Simulation summary

| compound | space group | theory | K0 [GPa] |
|---|---|---|---|
| Be5Te3Se2 | I-4m2 | r2SCAN | 66 |
| hexagonal WRe3C2 | P6_3/mmc | PBEsol | 410 |